Calculated properties

Cu2TaPN4 [Pc]; r²SCAN+rVV10; net magnetic moment: 0.00 μB/formula unit
vanadium arsenide VAs [P6_3/mmc]; DFT-PBEsol; total magnetic moment: 0.00 μB/formula unit
La-Au compound La3Au2 [I4/mmm]; DFT-r2SCAN; magnetic moment per formula unit: 0.00 μB
rhodium niobium fluoride RhNbF8 [C2/m]; r²SCAN+rVV10; net moment: 0.00 μB/formula unit
ruthenium tantalum nitride RuTa2N2 [I4/mmm]; DFT-r2SCAN; total spin moment: 0.91 μB/formula unit
Na2SbBr5 [C2]; r²SCAN+rVV10; magnetic moment: 0.00 μB per formula unit
SiBOF5 [P21/m]; r²SCAN+rVV10; magnetic moment: 0.00 μB per formula unit
Ca3NH [P3m1]; DFT-r2SCAN; net moment per formula unit: 0.00 μB
TiTc2O6 [C2/m]; DFT-r2SCAN; magnetic moment per formula unit: 0.00 μB
NaBiW2O8 [P-1]; r²SCAN+rVV10; magnetic moment: 0.00 μB per formula unit
Ir-Co compound IrCo6 [R-3]; revTPSS; net magnetic moment: 10.71 μB per formula unit
La4FeSb2Se10 [Pbcm]; r²SCAN+D4 (remark: in its own antiferromagnetic order); total spin moment per formula unit: 0.00 μB
Magnéli phase V4O7; RPBE; net moment per formula unit: 6.00 μB
strontium iron bismuth oxide Sr2FeBiO6 [Fm-3m]; DFT (LDA) (remark: not the ground state); total magnetic moment per formula unit: 2.92 μB
FeCo2Ir2ZnGa2 [Fmm2]; DFT-HSE06 (remark: another spin order may be lower); magnetic moment: 6.06 μB/formula unit
neptunium titanium sulfide NpTi4S8 [R-3m]; DFT-r2SCAN; net magnetic moment per f.u.: 0.00 Bohr magnetons